Calculated properties

DFT-r2SCAN predicts that BiInS₄ [P2/c] (remark: without LO-TO splitting) has a top optical phonon of 459 cm-1.
DFT-r2SCAN predicts that Sr2Cu2In3 [C2/m] has a unscreened plasma energy of free electrons of 4.34 eV, a least unscreened plasma energy over polarisations of 3.49 eV, a lowest plasmon of 10.61 eV, a plasmonic quality −ε1/ε2 at 633 nm of 0.71, a sunlight absorbed by an opaque piece of 37 % and a daylight through a 10 nm film of 32 %.
DFT-r2SCAN gives ReCdO₄F [C2/m] an energy above hull of 53 meV/atom, a cohesive energy of 4.81 eV/atom, a density of 5.43 g/cm³ and a formation energy with spin-orbit coupling of -1.816 eV/atom.
DFT-r2SCAN gives Tl₂MgSe₂O₆ [R-3m] a calculated least direct gap with spin-orbit coupling of 2.97 eV.
r2SCAN+rVV10 with HSE06 band edges gives a V_Te center in SiAsTe₃ [R-3] (under the most favorable growth conditions for the defect) a formation energy with Fermi level in mid gap of 0.62 eV.
r2SCAN+U shifted to the HSE06 gap gives MnAsO₄ [Cc] a refractive index at long wavelengths of 2.09, an electronic permittivity of 4.35, a refractive index at 589 nm of 2.19, a birefringence at long wavelengths of 0.311, a birefringence at 589 nm of 0.367 and a Abbe number of 11.
HSE12s+SOC gives Hf₃C₂P [P-3m1] a volume of 14.2 Å³/atom.
r2SCAN+rVV10 gives InBi₂S₄Cl [C2/m] a vibrational free energy (50 K) of 30 meV/atom, a vibrational free energy (100 K) of 24 meV/atom, a vibrational free energy (200 K) of 2 meV/atom, a vibrational free energy (298 K) of -31 meV/atom, a vibrational free energy (600 K) of -175 meV/atom and a vibrational free energy (1000 K) of -424 meV/atom.